DFT results

Crystal & Space group & Functional & Result \\
\hline
MgLuCuP₂ & No. 156 & DFT-PBEsol & unit-cell volume 89.18 Å³; number of formula units Z 1 \\
Ba₄TiNb₉O₁₈ & No. 123 & DFT (r2SCAN) & unit-cell volume 423.7 Å³; number of atoms in the cell 32 \\